Computed values

compound; symmetry; case; functional; remark; result
CsPbAs; No. 160; -; r²SCAN+rVV10; -; "in-plane (ab) electron effective mass 0.30 mₑ; effective electron mass in the c direction 1.1 mₑ"
SrSc2S4; No. 62; negative charge carriers (e⁻); r²SCAN + SOC; -; "peak thermoelectric power factor per relaxation time at 300 K 4.3 ×10¹⁰ W/(m K² s); peak thermoelectric power factor per relaxation time at 600 K 12 ×10¹⁰ W/(m K² s); peak thermoelectric power factor per relaxation time at 900 K 22 ×10¹⁰ W/(m K² s)"
RbLi2Bi2SbSe3S3; No. 12; -; r²SCAN+rVV10; -; "mass density 4.96 g/cc; formation energy ΔEcp relative to the most competing phases 45 meV/atom; E_coh per atom 3.24 eV atom⁻¹"
SrCu2Ga; No. 59; -; r²SCAN; -; "perceptual lightness L* 86; CIE a* 0.00; b* value 9; chroma C* 9"
LiAgGa2S4(102) slab; No. 82; -; r²SCAN+rVV10; -; surface energy per unit area 0.70 J/m²
NaYCoWO6; No. 4; -; r²SCAN+U; -; "mass density 6.50 g/cc; formation energy ΔEcp relative to the most competing phases 1 meV/atom"
Au4SnSb; P4mm; -; HSE06; doubtful: it relaxed to a cell whose proportions differ from the given one's by over 8%; atomic volume 20.8 Å3/atom
Na3UN3; No. 140; -; r²SCAN; -; "modulus of rigidity (G) 56 GPa; elastic modulus (E) 137 GPa"